First-principles data

formula & symmetry & theory & cell volume [Å³] & number of formula units Z \\
\hline
cubic SrCa$_3$ & #221 & PBEsol & 172.9 & 1 \\